First-principles data

Within r2SCAN+U, CaO₁₂P₃TiW (Cc) is found to have an electron mass (along a) of 7.6 m_e, an electron mass (normal to the ab plane) of 10 m_e and an electron mass (along b) of 21 m_e.
Ac₂BiLiO₆ (P2₁/c) was studied in r²SCAN, where its electron mass (along b) equals 0.67 m_e, its electron mass (at 16° from c) equals 0.87 m_e and its electron mass (at 16° from the normal to the bc plane) equals 0.96 m_e.
Na₂O₈PbSe₂ (R3̄m) was studied in r²SCAN, where its electron mass (in the ab plane) equals 0.46 m_e and its electron mass (along c) equals 2.0 m_e.
Within r²SCAN, ScHfTaO6 (P42nm) is found to have an electron mass (in the ab plane) of 2.4 m_e and an electron mass (along c) of 1.2 m_e.
ClKO₂V (P2₁/m) was studied in r2SCAN+U, where its electron mass (along b) equals 1.6 m_e, its electron mass (along c) equals 7.1 m_e and its electron mass (normal to the bc plane) equals 19 m_e.
Br₆GeMnNa₂ (R3) was studied in r2SCAN+U+rVV10, where its electron mass (in the ab plane) equals 1.7 m_e and its electron mass (along c) equals 1.1 m_e.
C12H10Cl2N2 (P-1) was studied in r2SCAN+rVV10, where its electron mass (along b) equals 2.8 m_e and its electron mass (at 13° from c) equals 43 m_e.
Within r²SCAN, Y(CH₃ON)₂(HCO₂)₃ (C2) is found to have an electron mass (along b) of 3.4 m_e, an electron mass (at 4° from c) of 18 m_e and an electron mass (at 4° from the normal to the bc plane) of 26 m_e.